Computed values

| Crystal | Symmetry | Case | Method | Average outward movement of the atoms coordinating the defect site [angstrom] | max. displacement of host atoms [angstrom] |
|---|---|---|---|---|---|
| InGa2P2Sb | Cm | neutral P-on-In antisite, 36-atom cell | DFT (r2SCAN) | -0.069 | 0.130 |
| In<sub>4</sub>NPAs<sub>2</sub> | P-42m, No. 111 | neutral N monovacancy, 32-atom host supercell | DFT (r2SCAN) | 0.150 | 0.165 |
| ordered InP<sub>0.125</sub>As<sub>0.75</sub>Sb<sub>0.125</sub> | Fmm2, No. 42 | neutral P antisite on the As site (site 1 of 2), 32-atom host supercell | DFT (r2SCAN) | -0.061 | 0.066 |